Simulation summary

Compound & Space group & Functional & Main peak of electron energy loss by TDDFT [eV] \\
\hline
IrOs2B6 & Cmcm & time-dependent r²SCAN & 27.9 \\